Computed values

formula  symmetry  theory  remark  net magnetisation [μB per formula unit]
Fe3Mn2  I4/mmm  MN15-L  another spin order may be lower  14.85
HgLiNaS2  No. 156  DFT (r2SCAN)  -  0.00
InFeMg3N4  No. 60  DFT (r2SCAN)  -  0.00
Co6CrV  No. 187  DFT (r2SCAN)  -  3.42
KLaRu2O6  C2/m  optB88-vdW  another spin order may be lower  4.00
CoCu2Ag  P2/m  DFT (PBEsol)  another spin order may be lower  1.53
Sb2SiS5  P-1  r2SCAN+rVV10  -  0.00
Sr3Ni3Ga4  R3m  DFT (r2SCAN)  -  0.00